We ran PBEsol, with HSE06's band energies on orthorhombic GaNdO3 and found that its acoustic-mode share of the resistance to electron transport, to the nearest 5 percent is 5 %, its momentum relaxation time τm of electrons is 30 fs, its best-axis electron mobility from a full-matrix-element calculation is 130 cm2/V·s, its absolute value of the Seebeck coefficient S at n = 10¹⁸ cm⁻³ (n-type, same model) is 340 μV/K, its electron density-of-states effective mass (HSE06) is 0.45 mₑ and its weighted electron mobility μ(m*_DOS/me)^(3/2) is 35 cm2/V·s.